Calculated properties

Q: What does r2SCAN give for Pt2Te (platinum telluride) (P63/mmc)?
A: The wavelength of the dip in R(λ) is 720 nm and the reflectivity at the dip wavelength is 63 %.

Q: What does r2SCAN give for LiEu4B3N6 (Im-3m)?
A: The wavelength of the dip in R(λ) is 510 nm and the reflectivity at the dip wavelength is 7 %.

Task: estimate the r2SCAN result for V4ZnC3 (vanadium zinc carbide) (P63/mmc).
Answer: wavelength of the dip in R(λ) 460 nm and reflectivity at the dip wavelength 48 %

Q: What does r2SCAN give for CaRhIrP2 (calcium rhodium iridium phosphide) (C2/m)?
A: The wavelength of the dip in R(λ) is 600 nm and the reflectivity at the dip wavelength is 39 %.

Task: estimate the r²SCAN+rVV10 result for Sn4Te2SeS (P2/m).
Answer: wavelength of the dip in R(λ) 520 nm and reflectivity at the dip wavelength 64 %

Q: What does r2SCAN give for intermetallic SrCu3Al5 (Cmcm)?
A: The wavelength of the dip in R(λ) is 630 nm and the reflectivity at the dip wavelength is 57 %.

Q: What does r2SCAN give for Hf3Ni2AuZn3 (P-62m)?
A: The wavelength of the dip in R(λ) is 700 nm and the reflectivity at the dip wavelength is 48 %.

Q: What does r²SCAN+rVV10 give for Ba3MgGa (Cmcm)?
A: The wavelength of the dip in R(λ) is 610 nm and the reflectivity at the dip wavelength is 52 %.